First-principles data

crystal	symmetry	case	method	remark	mean electron mass [m_e]
Sc₅RbSe₈	C2/m	-	r2SCAN+rVV10	-	1.10
ZnCd₂BeSe₄	R3m	-	r²SCAN	-	0.14
La6O8Se	R-3	-	r²SCAN	-	1.30
Ag2Hg2Te3O12	P21/c	-	r²SCAN	-	0.37
LiTl2SbS4	I-4	-	r2SCAN+rVV10	-	1.20
AlTl₂H₅	P4/mmm	-	HSE12	-	0.25
CuHg2AlSe4	I-42m	-	HSE06	-	0.09
lutetium sesquisulfide (Lu₂S₃)	R3̄m	+2% biaxial strain parallel to (0001)	HSE06+D3	-	0.59
WK₄O₅	I4	-	LDA	-	0.67
BiSb₃Te₆	P2₁/m	-	r2SCAN+rVV10	-	0.31
Cs2OsO2F4	I4/mmm	-	r²SCAN	-	5.90
BaSiN₂	Pnma	-	r²SCAN	-	1.00
In₃ScO₆	Pmn2₁	-	vdW-DF2	-	0.18
Mg4SeO3	Pm-3m	-	PBEsol	-	0.26
PaS₂O₈Cl	P3̄m1	-	r²SCAN	-	5.10
BiLi₂SbO₄	P2/m	-	TASK	doubtful	0.46
ZnK₄Si₂O₇	P1̄	-	r²SCAN	-	0.55
EuBS₃O₁₂	C2/c	-	r²SCAN	-	31.00
Sn₃Ba₈GeP₈	P1	-2.4% biaxial strain parallel to (001)	r²SCAN	-	0.55
CH2ClI	Pna21	+1% biaxial strain in the (001) plane	r²SCAN	-	1.43
Zn₅CdSSe₅	Pm	-	r2SCAN+D4	-	0.13
melilite-type Be₂Er₂GeO₇	-	-	r²SCAN	-	0.49
MoO₅P	Pnma	-	r2SCAN+U	-	1.60
Li₂GeBr₄	I4/mmm	-	LDA	-	0.16
BiAsSe₃	R3m	-	r2SCAN+rVV10	-	0.24
Hf₂Mg₂SrO₇	I4/mmm	-	r2SCAN+D3(BJ)	-	0.53
Pu₂AcK₃S₆	C2/m	-	r2SCAN+rVV10	-	10.00
KLaO2	R-3m	-	r2SCAN+D3(BJ)	-	0.81
RbLiPdF6	P312	-	mBEEF	doubtful	7.13
digallium tetrachloride (GaCl₂)	Pnna	-	r2SCAN+rVV10	-	0.95
AuAg₂K₃As₂	P1	-	r²SCAN	-	0.27
CuBaLiF₆	P312	-	r²SCAN	-	31.00